DFT results

We ran r2SCAN+SOC on V$_{3}$MoCu$_{4}$Al$_{4}$ (I4mm, #107) and found that its volume of the conventional unit cell is 323.0 Å³, its number of atoms in the cell is 24 and its volume per atom is 13.46 Å³.
We ran LDA on Te (Pm-3m, #221) and found that its unit cell volume (1 atom) is 31.32 Å³.